Calculated properties

According to r²SCAN+U shifted to the HSE06 gap, PbFe2V2O8F2 (space group C2/m) has a refractive index at 589 nm (at 26° from c) of 2.09, a refractive index at 589 nm (along b) of 2.17 and a refractive index at 589 nm (at 49° from a) of 2.32. According to r2SCAN, Ba2AgO3 (space group Cmcm) has a bulk modulus of 79 GPa.